{"compound": "ClCsO6Pd", "space_group": "P312, No. 149", "method": "MACE-MPA-0+D3(BJ) (machine-learned potential)", "E_form [eV atom⁻¹]": -0.32}
{"compound": "Ag3CrSe4", "space_group": "P-43m, No. 215", "method": "DFT-PBEsol", "remark": "without LO-TO splitting", "highest Γ-point phonon frequency [cm-1]": 287}
{"compound": "Co2VZn", "space_group": "P4/mmm, No. 123", "method": "DFT (r2SCAN)", "volume-specific absorption cross-section σ_abs/V of a small sphere in H₂O (400–700 nm) [μm²/μm³]": 8.4, "volume-specific absorption cross-section σ_abs/V of a small sphere in H₂O (700–1350 nm) [μm²/μm³]": 3.7}
{"compound": "AlB4C4Li", "space_group": "Cmce, No. 64", "method": "derived from diffusion Monte Carlo on cohesion (with LDA's fixed nodes) and from the RPA on formation and cohesion (on r2SCAN's orbitals)", "cohesive-energy deficit in the random-phase approximation (RPA) [eV atom⁻¹]": 0.40}
{"compound": "P4SiSnZn2", "space_group": "I-4, No. 82", "system": "(001) facet, terminated by a half-occupied layer of P, with ZnSi beneath, from the bulk band edges", "method": "hybrid DFT (HSE06)", "surface IP [eV]": 6.15}
{"compound": "double perovskite CaO6Sr2U", "method": "hybrid DFT (HSE06)", "calculated minimum direct band gap [eV]": 4.17, "calculated E_gap with SO coupling [eV]": 3.83, "calculated smallest direct gap including spin–orbit coupling (SOC) [eV]": 3.85}
{"compound": "Ga3HO5Sc", "space_group": "C2/m, No. 12", "system": "temperature: 300", "method": "Boltzmann equation in r2SCAN", "r2SCAN BTE lattice thermal conductivity at room temperature, averaged over x, y and z [W/m·K]": 12.14, "lattice thermal conductivity along the least conductive direction at room temperature (r2SCAN) [W/m·K]": 5.10, "ratio of the largest to the smallest principal lattice thermal conductivity at room temperature calculated with r2SCAN": 4.5, "mean fractional phonon linewidth ⟨Γ/ω⟩ at room temperature from r²SCAN [%]": 1.3, "fractional contribution of intermode tunnelling to κph at room temperature from the phonon Boltzmann equation in r2SCAN [%]": 2.38}
{"compound": "perovskite O3TiY", "space_group": "Pnma, No. 62", "method": "HSEsol", "bulk elastic modulus [GPa]": 204, "experiment": "bulk modulus = 163 GPa (GdFeO3-type perovskite, isothermal, from high-pressure compression)"}